Computed values

compound  space group  functional  result
Heusler InNi2Mg  -  DFT (LDA)  volume of the conventional unit cell (Z = 4) 220.5 Å³
Bi4Mg5Sr  P-3m1  DFT-r2SCAN  conventional cell volume (Z = 1) 298.9 Å³
BaZn3Si  I4mm  MS0  unit cell volume (10 atoms) 209.6 Å³; volume per atom 20.96 Å³
Hf3O8  Cmmm  SevenNet-0 (machine-learned potential)  volume of the conventional unit cell 309.6 Å³; number of atoms in the cell 22; volume per atom 14.07 Å³
AuBa2N  R3m  DFT-PBEsol  volume of the unit cell (hexagonal axes) 324.0 Å³; number of atoms in the cell 12
Mo2BaAs2  Immm  DFT-r2SCAN  cell volume 221.2 Å³; number of atoms in the cell 10
hexagonal PbPt  -  revPBE+D3  cell volume V 87.32 Å³; number of atoms in the cell 4
Sn2NiAuPd  P3m1  MACE-MPA-0 (machine-learned potential)  volume of the conventional unit cell (5 atoms) 94.37 Å³